| compound | space group | theory | E_form [eV atom⁻¹] |
|---|---|---|---|
| monoclinic Ba4Bi5Sn2 | #10 | r²SCAN | -0.8 |
| orthorhombic B2Cr2Fe | #65 | r²SCAN | -0.3 |
| tetragonal NbPd5V4 | #123 | PBEsol | -0.2 |
| Sc4CoRu | I422 | r²SCAN | -0.3 |
| Sc6ZrN7 | R-3m | r²SCAN | -2.2 |
| triclinic C19H16FN3O | #2 | r2SCAN+rVV10 | -0.1 |
| monoclinic Hf2MnN5Ta | #12 | r²SCAN | -1.4 |
| monoclinic InRh6Ti5 | #10 | r²SCAN | -0.8 |